r²SCAN predicts that monoclinic Sc$_{4}$Mn$_{2}$Zn$_{3}$C$_{3}$ [C2/c, No. 15] has a mean Bader atomic volume of scandium of 10.7 Å3, a mean Bader atomic volume of manganese of 11.9 Å3, a mean Bader atomic volume of zinc of 22.2 Å3 and a mean Bader atomic volume of carbon of 14.2 Å3.
r²SCAN gives Hf6MoIr5 [Cmmm] an ε$_{2}$^inter(0.5 eV) of 51, an ε$_{2}$^inter(0.75 eV) of 25, an ε$_{2}$^inter(1 eV) of 20, an ε$_{2}$^inter(1.25 eV) of 18, an ε$_{2}$^inter(1.5 eV) of 16 and an ε$_{2}$^inter(2 eV) of 19.
HSE predicts that a zinc divacancy in monoclinic InGaZnO$_{4}$ (IGZO) [P2/m, No. 10] (an ordered alloy) (remark: v_Zn–v_Zn(0) can rearrange into a lower defect; v_Zn–v_Zn can rearrange into a lower defect; shallow levels aren't counted) has an upper limit of the stable charge-state range of 0 e.
rev-vdW-DF2 predicts that monoclinic Al$_{2}$SeSCl$_{2}$ [Pm, No. 6] has a volume of 24.6 Å^3/atom.
r2SCAN+D3(BJ) predicts that tetragonal NpOI [P4/nmm, No. 129] has a largest single-site spin moment (m$_{max}$) of 3.356 μ_B.
r²SCAN predicts that tetragonal TaZn$_{2}$In [P4/mmm, No. 123] has a V$_{zz}$(Ta) of -6.08 ×10²¹ V/m², an electric field gradient asymmetry η at the tantalum nucleus of 0.00, a Ta quadrupolar coupling constant C$_{Q}$ (absolute value) of 466 MHz, a highest NQR transition frequency for Ta of 99.8 MHz, a V$_{zz}$(Zn) of 6.49 ×10²¹ V/m² and an electric field gradient asymmetry η at the zinc nucleus of 0.20.
HSE predicts that the Cu interstitial in orthorhombic MoO$_{3}$ (molybdenum trioxide) [Pna2$_{1}$, No. 33] (remark: further charges may be stable) has a (+3/+2) thermodynamic transition level above the valence band edge of 0.97 eV, a (+3/+2) thermodynamic transition level below the conduction band edge of 2.11 eV, a (+2/+1) thermodynamic transition level above the valence band edge of 2.67 eV and a (+2/+1) thermodynamic transition level below the conduction band edge of 0.40 eV.
r²SCAN predicts that rhombohedral Hf$_{8}$C$_{4}$ON$_{3}$ [R$\bar{3}$m, No. 166] (remark: metallic, and in good metals electrons carry most of the heat) has a K/G of 1.39, a longitudinal speed of sound of 6.15 km/s, a shear wave velocity of 3.73 km/s, a mean sound speed of 4.12 km/s, a Debye temperature of 534 K and a theoretical minimum κ$_{L}$ of 1.4 W/mK.